Calculated properties

At the DFT-r2SCAN level, nickel rhodium selenide (Ni8RhSe8) in #225 shows a Fermi-level DOS projected onto Ni 3d orbitals (per eV per Ni atom) of 0.94, a Fermi-level DOS projected onto Rh 4d orbitals (per eV per Rh atom) of 0.79 and a Fermi-level DOS projected onto Se 4p orbitals (per eV per Se atom) of 0.60.

At the DFT-r2SCAN level, La4NiIr2 intermetallic in #12 shows a Fermi-level DOS projected onto La 5d orbitals (per eV per La atom) of 0.87, a Fermi-level DOS projected onto La 4f orbitals (per eV per La atom) of 0.079, a Fermi-level DOS projected onto Ni 3d orbitals (per eV per Ni atom) of 0.32 and a Fermi-level DOS projected onto Ir 5d orbitals (per eV per Ir atom) of 0.19.